DFT results

Crystal  Symmetry  Theory  Constant-volume specific heat (Cv, 298 K) [kJ/(kg K)]
CrMgYS₄  Imma, No. 74  r2SCAN  0.533
AlSrON  Pca2₁, No. 29  r2SCAN  0.513
smirnite (Bi₂O₅Te)  -  r2SCAN+rVV10  0.263
PdTl₂Rb₂O₆  C2/m, No. 12  r2SCAN  0.294
Pm2O3  Ia-3  r2SCAN  0.308
ZrSrGe₂O₇  C2, No. 5  r2SCAN  0.470
Zn₃Cs₂O₄  Ibam, No. 72  r2SCAN  0.370
NbLiO₂  P6₃/mmc, No. 194  r2SCAN  0.561
Ca2GaSbSe5  Cmc21  r2SCAN+rVV10  0.323
Cd₂MgS₃  Imm2, No. 44  r2SCAN  0.394
MoWSeS₃  P3m1, No. 156  r2SCAN+rVV10  0.283
chalcopyrite AlAgSe₂  I4̄2d, No. 122  r2SCAN  0.315